Simulation summary

* Sc6Sn2CN (P4/mmm, no. 123): DFT-r2SCAN N NQR frequency ν_NQR (highest line) 0.061 MHz
* double perovskite Ba2InTaO6: DFT-r2SCAN O NQR frequency ν_NQR (highest line) 0.681 MHz
* Fr2TlYBr6 (Fm-3m, no. 225): r2SCAN+rVV10 Br NQR frequency ν_NQR (highest line) 33.1 MHz
* CsTe2O6 (Fd-3m, no. 227): DFT-r2SCAN O NQR frequency ν_NQR (highest line) 2.91 MHz